DFT results

When wurtzite-derived N4WZn3 is calculated with r2SCAN, the √⟨u_a²⟩ of N at 298 K is 0.073 angstrom, the rms displacement u_rms of N along [010] at T = 298 K is 0.073 angstrom and the root mean square atomic displacement (N, ∥ c, 298 K) is 0.074 angstrom. We ran r2SCAN on cubic Au7Cr (Fm-3m) and found that its net magnetization is 0.56 Bohr magnetons per atom. We ran r2SCAN on hexagonal AgLa5Pb3 (P6_3/mcm) and found that its plasma energy ħω_p is 1.81 eV, its rms electron group velocity at EF is 2.94 ×10⁵ m/s, its interconnect figure of merit ρλ is 47.7 ×10⁻¹⁶ Ω m², its smallest principal plasma frequency is 1.22 eV, its max. plasma freq. is 2.62 eV and its resistivity scaling figure of merit ρλ for the best axis is 23.1 ×10⁻¹⁶ Ω m². When orthorhombic AsMg2N3 (Cmc2_1) ([100], [001] shear strain component = +3.38%) is calculated with r2SCAN, the median photon energy hν for optical transitions is 8.489 eV, the strain energy Es is 3.725 meV/atom and the shear stress σs is 2.927 GPa.